r2SCAN predicts that La2MgPd4Ge3 [P-4m2] has a unscreened plasma energy of free electrons of 3.68 eV, a least unscreened plasma energy over polarisations of 2.55 eV, a lowest plasmon of 12.79 eV, a plasmonic quality −ε1/ε2 at 633 nm of 0.07, a sunlight absorbed by an opaque piece of 42 % and a daylight through a 10 nm film of 34 %.